{"compound": "Nb4 S4 Se3 Te1", "space_group": "Pm", "method": "rVV10", "density of states within about 0.4 eV of the Fermi level [states/eV per atom]": 0.745, "energy of mixing from NbSeS and NbTeS in the R3m structure [meV/atom]": -2.738}
{"compound": "C3 Hf2 N4 Zr5", "space_group": "Cm", "system": "neutral Zr-site vacancy (site 1 of 5), periodic cell with 42 atoms", "method": "optB88-vdW", "density of states within about 0.4 eV of the Fermi level [states/eV per atom]": 0.242}
{"compound": "Fe4Pt3Ni7", "space_group": "P4/mmm", "system": "Mn substituting for Ni (site 1 of 4), 14.3% Mn", "method": "GGA-PBEsol", "density of states within about 0.4 eV of the Fermi level [states/eV per atom]": 1.125, "spin polarisation near the Fermi level [%]": -23.39, "net spin moment of the cell [μB]": 16.51, "largest spin moment on one atom [μB]": 2.721}
{"compound": "Co2B (dicobalt boride)", "space_group": "Fddd", "system": "NM calculation", "method": "GGA-PBEsol", "density of states within about 0.4 eV of the Fermi level [states/eV per atom]": 1.480, "energy relative to the ferromagnetic start [meV per Co atom]": 59.56}